Computed values

formula	symmetry	case	functional	remark	E_form (E_F at midgap) [eV]
CdSiAsP	I212121	P vacancy, under the most favorable growth conditions for the defect	r2SCAN with HSE06 band edges	further charges may be stable	2.23
LiCaYBr6	P-31c	Y antisite on the Ca site, under the most favorable growth conditions for the defect	r2SCAN+rVV10 with HSE06 band edges	further charges may be stable	-0.97
Ag2InGaTe4	I-4	interstitial H, in the growth that favours it most	r2SCAN+rVV10 with HSE06 band edges	-	1.76
Ba2InSbSe5	Cmc21	substitutional K impurity at the Ba site, Wyck. 4a, frac. coords. 0 0.13 0.38, most defect-favoring growth limit	r2SCAN+rVV10 with HSE06 band edges	By its imaginary polar vibration the perfect crystal would distort at 0 K, and these numbers are for the undistorted form	-0.15
AgMg2InSe4	I-42m	substitutional Sn impurity at the In site, under the most favorable growth conditions for the defect	r2SCAN+rVV10 with HSE06 band edges	further charges may be stable	0.35
RbH2I3O9	P1	Rb vacancy, 1a site (0, 0, 0), in equilibrium with the host's decomposition products	r2SCAN with HSE06 band edges	further charges may be stable	0.06
BaPd(PO4)2	C2/m	N on O's site, site 8j at 0.01 0.26 0.31, in equilibrium with the phases into which the crystal would decompose	r2SCAN with HSE06 band edges	-	5.01
Ba2SrWO6	R-3	substitutional F impurity at the O site, under the most favorable growth conditions for the defect	r2SCAN with HSE06 band edges	further charges may be stable	-0.75
brownmillerite Sr2In2O5	-	substitutional Sn impurity at the In site, Wyck. 4a, frac. coords. 0 0 0.49, most defect-favoring growth limit	r2SCAN with HSE06 band edges	-	-0.86
Sc2SeS2	Immm	Se antisite on the S site, under the most favorable growth conditions for the defect	r2SCAN with HSE06 band edges	-	0.06
Sc2S3	Fddd	H in an interstitial position, under the most favorable growth conditions for the defect	r2SCAN with HSE06 band edges	further charges may be stable	0.89
Ba2MgGa2P4	C2/m	P vacancy, 4i, frac. coords. 0.48 0 0.23, growth conditions minimizing the defect's E_form	r2SCAN with HSE06 band edges	further charges may be stable	0.31
SrZrF6	Cmme	substitutional La impurity at the Sr site, under the most favorable growth conditions for the defect	r2SCAN with HSE06 band edges	further charges may be stable	-2.17
Na2Cu2ZrS4	C2/m	S vacancy, 4i, frac. coords. 0.2 0 0.2, growth conditions minimizing the defect's E_form	r2SCAN with HSE06 band edges	further charges may be stable	1.68
Cu6TaNbSe8	F-43m	substitutional Ni impurity at the Nb site, under the most favorable growth conditions for the defect	r2SCAN with HSE06 band edges	-	0.82
δ-BiB3O6	-	O vacancy, Wyck. 4a, frac. coords. 0.21 0.31 0.54, most defect-favoring growth limit	r2SCAN with HSE06 band edges	-	0.82
Sr2GaSbO6	I4/m	Ga on Sb's site, in the growth that favours it most	r2SCAN with HSE06 band edges	-	2.05
Sn2O(CN2)	Pccn	substitutional Sb impurity at the Sn site, in equilibrium with the competing phases the host would decompose into	r2SCAN with HSE06 band edges	further charges may be stable	0.97
YBO2Se	Cmc21	Cr on Y's site, in the growth that favours it most	r2SCAN with HSE06 band edges	further charges may be stable	1.91
Cu2HgSiTe3Se	Cm	substitutional F impurity at the Te site, Wyck. 2a, frac. coords. 0.64 0 0.21, most defect-favoring growth limit	r2SCAN+rVV10 with HSE06 band edges	further charges may be stable	1.50
Zn8TeSe7	F-43m	F on Te's site, in the growth that favours it most	r2SCAN with HSE06 band edges	-	0.86
SrCaSn	Pnma	substitutional N impurity at the Sn site, under the most favorable growth conditions for the defect	r2SCAN with HSE06 band edges	-	2.19
tetradymite-type Bi2Te2Se	-	Te antisite on the Bi site, under the most favorable growth conditions for the defect	r2SCAN+rVV10 with HSE06 band edges	further charges may be stable	0.45
Cd7ZnTe8	F-43m	substitutional N impurity at the Te site, 16e (0.87, 0.87, 0.87), under optimal growth conditions for forming this defect	r2SCAN+rVV10 with HSE06 band edges	-	2.65
BiI3	P-31m	Cu in an interstitial position, under the most favorable growth conditions for the defect	r2SCAN+rVV10 with HSE06 band edges	-	0.78
CoSbS	Pbca	substitutional P impurity at the S site, under the most favorable growth conditions for the defect	r2SCAN with HSE06 band edges	-	0.80
alumotantite (AlTaO4)	-	substitutional Cl impurity at the O site, 8d (0.23, 0.19, 0.08), at the defect's most favourable chemical potentials	r2SCAN with HSE06 band edges	further charges may be stable	1.33
BaMgBiF	P4/nmm	Bi antisite on the F site, under the most favorable growth conditions for the defect	r2SCAN+rVV10 with HSE06 band edges	-	4.05
BaZn3Sn4O12	Im-3	Li on Zn's site, in the growth that favours it most	r2SCAN with HSE06 band edges	-	1.19
AgZn2AlSe4	I-42m	Zn on Al's site, in the growth that favours it most	r2SCAN with HSE06 band edges	-	0.19
Na2HgO2	I4/mmm	N on O's site, in the growth that favours it most	r2SCAN with HSE06 band edges	-	3.42
CaB4S7	Pmn21	substitutional F impurity at the S site, Wyckoff site 4b, x = 0.12, y = 0.33, z = 0.47, growth conditions minimizing the defect formation energy	r2SCAN with HSE06 band edges	-	1.46